Computed values

Task: estimate the r²SCAN with HSE06 band edges result for a-HfSiO4 with a crystalline TaVC2 metal gate, with 7 interfacial O atoms per nm² (remark: a learned potential made the glass; doubtful).
Answer: Schottky barrier height for holes 4.516 eV

Task: estimate the r²SCAN+rVV10 with HSE06 band edges result for monolayer Bi2Se3 on Ir(111) (remark: this method failed a lab check: a barrier's change between two contacts, against spectra).
Answer: Schottky barrier height for holes 1.582 eV

Q: What does r²SCAN with HSE06 band edges give for largely disordered CaPd on amorphous Al2O3 (remark: a learned potential made the glass; doubtful)?
A: The Schottky barrier height for holes is 4.926 eV.

Q: What does r²SCAN with HSE06 band edges give for a-HfO2 with a crystalline Ni3Ti metal gate (remark: a learned potential made the glass; doubtful)?
A: The Schottky barrier height for holes is 3.888 eV.

Q: What does r²SCAN with HSE06 band edges give for a-Al2O3 with an Al3Ni metal gate (remark: a learned potential made the glass; doubtful)?
A: The Schottky barrier height for holes is 4.693 eV.

Q: What does r²SCAN with HSE06 band edges give for a-Al2O3 with an IrMg metal gate (remark: a learned potential made the glass; doubtful)?
A: The Schottky barrier height for holes is 4.95 eV.

Q: What does r²SCAN with hybrid band edges give for a-Ta0.9Ca0.1O2.35/GaN (remark: a learned potential made the glass)?
A: The hole tunneling barrier is 1.102 eV.

Q: What does r²SCAN with HSE06 band edges give for a-HfO2 with a TiTl metal gate (remark: a learned potential made the glass; doubtful)?
A: The Schottky barrier height for holes is 4.15 eV.

Experiment gives the interface of GaN with Ga2O3 a valence band offset of 0.9 eV (GaN's edge is the higher, anodic oxidation, P-F plot).
Task: estimate the r²SCAN with hybrid band edges result for amorphous Ga2O3 on GaN (remark: a learned potential made the glass).
Answer: hole tunneling barrier 1.08 eV

Task: estimate the r²SCAN with HSE06 band edges result for a-Al2O3 with a Zn3Mo metal gate (remark: a learned potential made the glass; doubtful).
Answer: Schottky barrier height for holes 4.475 eV

Q: What does r²SCAN with HSE06 band edges give for Ti3Nb on amorphous SiO2 (remark: a learned potential made the glass; doubtful)?
A: The Schottky barrier height for holes is 5.378 eV.

Task: estimate the r²SCAN with HSE06 band edges result for a-ZrO2 with a Sn3Ta metal gate (remark: a learned potential made the glass; doubtful).
Answer: Schottky barrier height for holes 3.618 eV

Task: estimate the r²SCAN with hybrid band edges result for a-AlTaO4/GaN (remark: a learned potential made the glass).
Answer: hole tunneling barrier 1.26 eV

Q: What does r²SCAN with HSE06 band edges give for a-Al2O3 with a largely disordered PbPd metal gate, with 4.5 interfacial O atoms per nm² (remark: a learned potential made the glass; doubtful)?
A: The Schottky barrier height for holes is 3.077 eV.

Task: estimate the r²SCAN with HSE06 band edges result for a-HfO2 with a crystalline TaZrC2 metal gate, with 2 interfacial O atoms per nm² (remark: a learned potential made the glass; doubtful).
Answer: Schottky barrier height for holes 3.026 eV

Q: What does r²SCAN with HSE06 band edges give for a-SiO2 with an Ag3In metal gate (remark: a learned potential made the glass; doubtful)?
A: The Schottky barrier height for holes is 5.428 eV.

Q: What does r²SCAN with hybrid band edges give for a-Al0.9Hf0.1O1.55/GaN (remark: a learned potential made the glass)?
A: The hole tunneling barrier is 1.574 eV.

Q: What does r²SCAN with hybrid band edges give for a-Zn0.9Si0.1O1.1/4H-SiC (remark: a learned potential made the glass)?
A: The hole tunneling barrier is 2.002 eV.

Q: What does r²SCAN with HSE06 band edges give for a-ZrO2 with a CuSi metal gate (remark: a learned potential made the glass; doubtful)?
A: The Schottky barrier height for holes is 3.85 eV.

Q: What does r²SCAN+rVV10 with HSE06 band edges give for monolayer BiOI on Pt(111) (remark: this method failed a lab check: a barrier's change between two contacts, against spectra)?
A: The Schottky barrier height for holes is 2.162 eV.

Q: What does r²SCAN with HSE06 band edges give for largely disordered HfRu on amorphous ZrO2 with 2 O/nm² between them (remark: a learned potential made the glass; doubtful)?
A: The Schottky barrier height for holes is 3.982 eV.

Task: estimate the r²SCAN with HSE06 band edges result for a-Al2O3 with a Mo3La metal gate (remark: a learned potential made the glass; doubtful).
Answer: Schottky barrier height for holes 5.014 eV

Q: What does r²SCAN with HSE06 band edges give for a-Al2O3 with a crystalline VZrN2 metal gate, with 7 interfacial O atoms per nm² (remark: a learned potential made the glass; doubtful)?
A: The Schottky barrier height for holes is 2.835 eV.

Task: estimate the r²SCAN with HSE06 band edges result for Ti2AlC on In2AsP(001) (remark: this method failed a lab check: a barrier's change between two contacts on one III–V crystal; this method failed a lab check: a barrier's change between two nitrides or other such compounds on Si or Ge).
Answer: Schottky barrier height for holes 0.97 eV